Calculated properties

CaYSe2F (#129) by r²SCAN → distance to the next valence band 0.00 eV
K2HfF6 (C2/c) by r²SCAN → distance to the next valence band 0.00 eV
C6H15N3O7 (C2/c) by r2SCAN+rVV10 → distance to the next valence band 0.00 eV
PbZrO3 (Pba2) by r²SCAN → distance to the next valence band 0.00 eV
C11H16N4O2S (#2) by r2SCAN+rVV10 → distance to the next valence band 0.15 eV
BaGa4O7 (#176) by r²SCAN → distance to the next valence band 0.00 eV
C13H19ClO3 (#2) by r2SCAN+rVV10 → distance to the next valence band 0.00 eV
ScSnTaO6 (P42nm) by r²SCAN → distance to the next valence band 0.28 eV